PET-OMat-S (machine-learned potential) run on rutile GeO2 [P42/mnm] finished: conventional cell volume (6 atoms) = 58.55 Å³, volume per atom = 9.758 Å³
GGA-PBEsol run on WSi₃C₄ [P3m1] finished: conventional cell volume = 87.62 Å³, number of formula units Z = 1
r²SCAN run on Ga₄Al₂As₃Sb₃ [P3m1] finished: conventional cell volume = 311.2 Å³, number of atoms in the cell = 12
PBEsol+D3 run on La3Au3SbP2H3 [R3] finished: conventional cell volume (hexagonal axes) = 643.8 Å³, number of atoms in the cell = 36